Calculated properties

We ran r2SCAN with HSE06 band edges on a vacancy on the O sublattice in CaSi(BO3)2 (No. 148) and found that its emission FWHM at 300 K for electron capture in charge state +1 is 0.99 eV.

We ran r2SCAN+rVV10 on Tl3Bi2ScTe6 (C2/m) and found that its mean atoms-in-molecules (AIM) basin volume for Tl is 31.7 Å3, its mean atoms-in-molecules (AIM) basin volume for Bi is 26.5 Å3, its mean atoms-in-molecules (AIM) basin volume for Sc is 12.3 Å3 and its mean atoms-in-molecules (AIM) basin volume for Te is 40.5 Å3.

When CuSbOSe (No. 26) is calculated with r2SCAN, the electron effective mass for density of states calculations is 0.61 m_e, the conduction band effective density of states Nc at 300 K is 1.2e+19 per cm³, the spacing of the two lowest CBs is 0.12 eV, the mh is 1.5 m_e, the DOS effective mass m*_DOS (holes) is 1.4 m_e and the hole effective density of states (Nv) at 300 K is 4.1e+19 per cm³.

When NaGdCu6O8 (No. 200) is calculated with HSE06, the calculated minimum direct band gap is 2.58 eV.

We ran r2SCAN+rVV10 on MnTiSe4 (C2/m) and found that its G is 19.6 GPa, its elastic modulus (E) is 49.4 GPa, its Poisson's ratio σ is 0.26, its calculated density is 5.37 g cm⁻³, its incompressibility K is 27.3 GPa and its universal anisotropy index A^U is 3.3.

We ran MACE-MPA-0 (machine-learned potential) on Cu3BiS4 (I-42m) and found that its enthalpy of formation is -0.2 eV/atom.

We ran r2SCAN on Nb5Ru6Au (No. 71) and found that its color coordinate L* is 82, its a* value is -1, its CIELAB b* is 1 and its CIE 1976 a,b chroma is 1.

We ran r2SCAN on Sc2FeZn (No. 123) and found that its enthalpy of formation is -0.2 eV/atom.

We ran r2SCAN on CaTi2Rh3 (No. 123) and found that its unscreened free-carrier plasma energy ħω_p is 3.61 eV, its minimum unscreened plasma energy over polarizations is 3.19 eV, its lowest plasmon frequency is 10.82 eV, its absorptance averaged over the solar spectrum in the opaque limit is 46 %, its luminous transmittance of a 10 nm thick film is 27 % and its energy width ΔE of the hyperbolic window is 0.00 eV.

We ran r2SCAN+rVV10 on Rb5Cl2F3 (No. 12) and found that its electron effective mass in a direction tilted 8 degrees from the a axis is 0.47 m_e and its me* perpendicular to that axis is 0.46 m_e.

When F on O's site next to Ge on Ga's site in beta-Ga2O3 (C2/m) is calculated with r2SCAN, the (2+/0) thermodynamic transition level above the valence band edge is 2.76 eV.

We ran r2SCAN on Pd6Ge2P (No. 189) and found that its plasma energy ħω_p is 4.29 eV, its RMS Fermi velocity is 7.83 ×10⁵ m/s, its bulk resistivity × electron mean free path is 21.5 ×10⁻¹⁶ Ω m², its smallest intraband plasma frequency is 3.92 eV, its Drude plasma energy (maximum over directions) is 4.46 eV and its resistivity × MFP along the best axis is 19.3 ×10⁻¹⁶ Ω m².

When AgGeH2F8 (No. 2) is calculated with r2SCAN+rVV10, the conduction-band effective mass at 13° from the c axis is 9.6 m_e and the electron effective mass in a direction tilted 12 degrees from the a axis is 22 m_e.

When IrN2O7 (No. 1) is calculated with r2SCAN+rVV10, the mean atomic volume is 12 A^3/atom.

When Ca2MgIr4Ge3 (No. 115) is calculated with r2SCAN, the Mg quadrupolar coupling constant CQ (absolute value) is 0.332 MHz and the highest-frequency Mg NQR line is 0.100 MHz.

We ran r2SCAN with HSE06 band edges on a H interstitial in shandite Co3InSnS2 and found that its (+/0) thermodynamic transition level above the valence band edge is 0.41 eV and its (+/0) thermodynamic transition level below the conduction band edge is 0.31 eV.

When Ca4VO5 (No. 166) is calculated with r2SCAN, the G is 89 GPa and the elastic modulus (E) is 217 GPa.

We ran r2SCAN+U on Cr(PO4)F (No. 15) and found that its Cr-projected ⟨ωph⟩ is 330 cm-1, its P-projected ⟨ωph⟩ is 597 cm-1, its O-projected ⟨ωph⟩ is 506 cm-1 and its F-projected ⟨ωph⟩ is 343 cm-1.

We ran r2SCAN+U on Hg2PuF8 (No. 82) and found that its 5d-projected electron count per Hg site in the occupied bands is 9.9, its DOS-weighted average of E − E_VBM over occupied Hg 5d states is -3.93 eV, its 6d-projected electron count per Pu site in the occupied bands is 1.1, its DOS-weighted average of E − E_VBM over occupied Pu 6d states is -3.65 eV, its 5f-projected electron count per Pu site in the occupied bands is 4.5 and its DOS-weighted average of E − E_VBM over occupied Pu 5f states is -1.21 eV.

When Ta4AuC3 (No. 194) is calculated with r2SCAN, the Ta 5d contribution to N(EF) in states per eV per Ta atom is 0.61, the Au 5d contribution to N(EF) in states per eV per Au atom is 0.23 and the C 2p contribution to N(EF) in states per eV per C atom is 0.10.

We ran OFR2 on W6CoPtNi4 (Amm2) and found that its electronic density of states near the Fermi level (within about 0.4 eV) is 0.783 states/eV per atom.

We ran r2SCAN on the 99Ru Mössbauer parameters of Zr5NbRu6 (No. 71) and found that its ⟨δ⟩ relative to Ru metal is -0.04 mm/s.

When Ni(111) on Ga2O3(010) (β-gallia structure) is calculated with r2SCAN+rVV10, the vertical distance across the interface is 1.79 Å.

When Rb3Pa2USe6 (No. 12) is calculated with r2SCAN+rVV10, the Pa 6d contribution to N(EF) in states per eV per Pa atom is 0.35, the Pa 5f contribution to N(EF) in states per eV per Pa atom is 2.58, the U 6d contribution to N(EF) in states per eV per U atom is 0.53, the U 5f contribution to N(EF) in states per eV per U atom is 0.24 and the Se 4p contribution to N(EF) in states per eV per Se atom is 0.035.

We ran vdW-DF2 on CuSiO3·H2O (R-3) and found that its spin magnetic moment of Cu is 0.61 Bohr magnetons.

We ran r2SCAN+U and HSE06 on MnSiF6 (No. 148) and found that its high-frequency dielectric constant is 2.01, its ε_ion is 3.31, its refractive index (RI) is 1.42, its optical anisotropy Δn is 0.006, its below-gap reflectance is 0.030 and its electronic contribution to the polarizability is 5.73 Å³ per formula unit.

We ran r2SCAN+rVV10 on fcc Co(111)/BaZrN2(001) (remark: this method failed a lab check: work of separation) and found that its work of separation (WoS) is 0.93 J m-2.

When M'-type YTaO4 is calculated with r2SCAN+rVV10, the bulk modulus B is 164 GPa.

We ran r2SCAN on IrCoRhAl4 (No. 38) (-2% (001) biaxial strain) and found that its electronic density of states near the Fermi level (within about 0.2 eV) is 0.357 states/eV per atom, its strain-induced change in total energy is 13.92 meV atom⁻¹ and its average of the two in-plane principal stresses (tension taken as positive) is -8.247 GPa.

We ran r2SCAN on ZnS (P3m1) and found that its high-frequency dielectric constant is 5.41, its ε_ion is 3.06, its refractive index (RI) is 2.33, its optical anisotropy Δn is 0.009, its below-gap reflectance is 0.159 and its electronic contribution to the polarizability is 5.56 Å³ per formula unit. Experiment gives ZnS (phase not stated) an electronic permittivity of 5.105 and a refractive index of 2.356 (298 K). Experiment gives ZnS (wurtzite, P63mc) a size of the birefringence of 0.02.

We ran r2SCAN on a film of MoNi4 on BAs(001) and found that its interfacial energy is 0.87 J m-2.

We ran r2SCAN on YScZn2Sn2 (No. 194) and found that its Y 4d contribution to N(EF) in states per eV per Y atom is 0.26, its Sc 3d contribution to N(EF) in states per eV per Sc atom is 0.47, its Zn 3d contribution to N(EF) in states per eV per Zn atom is 0.005, its Sn 5s contribution to N(EF) in states per eV per Sn atom is 0.007 and its Sn 5p contribution to N(EF) in states per eV per Sn atom is 0.074.